Simulation summary

We ran r2SCAN+DMFT at 600 K with a fixed double counting on Ti5GeSi2 (space group I4/mcm) and found that its magnetic ions' share of the states at the poorer edge of the gap by DMFT, taken as 0 if there is no gap or a wide band sets it is 0.00 % and its electronic heat capacity coefficient by DMFT is 22.56 mJ/(mol K²).